Calculated properties

We ran r²SCAN on tetragonal InGeNbO₆ [P4₂nm] and found that its convex hull distance ΔE_hull is 67 meV atom⁻¹, its cohesive energy per atom is 5.52 eV per atom and its mass per unit volume is 6.18 g/cm³.
When a Zn atom occupying a Mg lattice site (Zn_Mg) (next to 6 Mg and 8 Sc) in orthorhombic Mg₅Sc₆Al [Cmmm] (1 in 15) is calculated with HSE06, the density of states N(E) averaged over approximately E_F ± 0.4 eV is 0.689 states/eV per atom.